Simulation summary

monoclinic Br₅Pr₃Si [#12]
functional: r2SCAN+rVV10
unit cell volume: 1197 Å³
number of formula units Z: 4

trigonal CdSe₂Zn [#156]
functional: MACE-MPA-0 (machine-learned potential)
unit cell volume: 107.5 Å³
number of formula units Z: 1

cubic AlAuCuGa [#216]
functional: HSE
unit cell volume: 246.1 Å³
number of atoms in the cell: 16

AuSnSe [Pnma]
functional: r2SCAN+rVV10
unit cell volume (12 atoms): 289.4 Å³